Calculated properties

La2Zn4Al3Ge (P-4m2) was studied in r2SCAN, where its spectral width of the indefinite-permittivity range equals 0.00 eV and its average imaginary part of the interband relative permittivity (800–2500 nm) equals 42.